With DFT (PBEsol), we obtain for AgNi2Co2Nb (Imm2) an energy of mixing from NbCo4Ag and NbNi4Ag in the F-43m structure of 12.78 meV/atom, a shear modulus (Hill average) of 107.0 GPa, a Young's modulus (Hill average) of 276.5 GPa, a highest zone-centre vibration of the computed cell of 400.8 cm⁻¹, a Poisson's ratio (Hill average) of 0.292 and a longitudinal speed of sound in a polycrystal of 6.071 km/s.